When CuGa2 with silver occupying 3 out of 7 copper sites and aluminum occupying 7 out of 14 gallium sites is calculated with r2SCAN (remark: it fails the test of stability), the relative formation volume ΔV_f/V_elements is 0.118 %, the formation energy (E_form) is -0.0347 eV/atom and the energy relative to competing phases is 0.063 eV/atom.
We ran r2SCAN on PtIn2 with silver occupying 1 out of 7 platinum sites and bismuth occupying 7 out of 14 indium sites (remark: it fails the test of stability) and found that its relative formation volume ΔV_f/V_elements is -6.36 %, its formation energy (E_form) is -0.3227 eV/atom and its energy relative to competing phases is 0.0799 eV/atom.
We ran r2SCAN on AuZn3 with nickel occupying 2 out of 8 gold sites and aluminum occupying 10 out of 24 zinc sites (remark: it fails the test of stability) and found that its relative formation volume ΔV_f/V_elements is -1.19 %, its formation energy (E_form) is -0.2022 eV/atom and its energy relative to competing phases is 0.1146 eV/atom.
We ran r2SCAN on stoichiometric Pd5In3 and found that its relative formation volume ΔV_f/V_elements is -12.8 %, its formation energy (E_form) is -454.4 kJ/mol and its energy relative to competing phases is -10.4 kJ/mol.
We ran r2SCAN on AuSn2 with palladium occupying 1 out of 8 gold sites and gallium occupying 3 out of 16 tin sites and found that its relative formation volume ΔV_f/V_elements is 1.68 %, its formation energy (E_form) is -0.1818 eV/atom and its energy relative to competing phases is 0.0307 eV/atom.
When Ni3In7 with palladium occupying 2 out of 6 nickel sites and zinc occupying 6 out of 14 indium sites is calculated with r2SCAN (remark: it fails the test of stability), the relative formation volume ΔV_f/V_elements is -3.83 %, the formation energy (E_form) is -0.1695 eV/atom and the energy relative to competing phases is 0.1194 eV/atom.
We ran r2SCAN on Ag3Sn with Zn on 7 of 18 Ag sites and Ga on 3 of 6 Sn sites (remark: it fails the test of stability) and found that its relative formation volume ΔV_f/V_elements is -3.78 %, its formation energy (E_form) is 0.0376 eV/atom and its energy relative to competing phases is 0.059 eV/atom.
We ran r2SCAN on Cu9Ga4 with Pt on 11 of 36 Cu sites and Sb on 2 of 16 Ga sites and found that its relative formation volume ΔV_f/V_elements is -9.24 %, its formation energy (E_form) is -0.2822 eV/atom and its energy relative to competing phases is 0.0496 eV/atom.